Computed values

| Compound | Symmetry | Theory | Result |
|---|---|---|---|
| tetragonal LaOCl | - | DFT (PBEsol) | unit cell volume 113.7 Å³; number of formula units Z 2; volume per atom 18.95 Å³ |
| ErLuNi | Pnma | r2SCAN meta-GGA | unit-cell volume 260.6 Å³; number of formula units Z 4; volume per atom 21.72 Å³ |
| Ga₃NiTa₅ | #193 | r2SCAN+rVV10 | unit cell volume (18 atoms) 284.0 Å³; volume per atom 15.78 Å³ |
| Ag₇Co | #69 | HSE12s | unit cell volume (32 atoms) 557.0 Å³ |
| Ca4La3Au3 | P63mc | r2SCAN meta-GGA | unit cell volume (20 atoms) 647.4 Å³; volume per atom 32.37 Å³ |
| hexagonal DyH₃O₃ | - | DFT (PBE) | volume of the unit cell 125.5 Å³; number of atoms in the cell 14; volume per atom 8.965 Å³ |
| Pd₄TaW | #123 | SG4 | cell volume V (Z = 1) 90.46 Å³ |
| SnPt2S2Te4 | C2/m | r2SCAN+rVV10 | unit cell volume 452.7 Å³; number of formula units Z 2; volume per atom 25.15 Å³ |
| GaIn₃As₄ | #215 | PET-OMAD-S (machine-learned potential) | cell volume V 214.6 Å³; number of formula units Z 1 |
| BiAgTe₂ | #160 | DFT-LDA | cell volume V (hexagonal axes, Z = 3) 418.2 Å³ |
| MgLiTeI | #156 | mBEEF | unit cell volume 123.0 Å³; number of atoms in the cell 4 |
| Mn₂CsCl₆ | #11 | r2SCAN+rVV10 | volume of the conventional unit cell (36 atoms) 950.8 Å³; volume per atom 26.41 Å³ |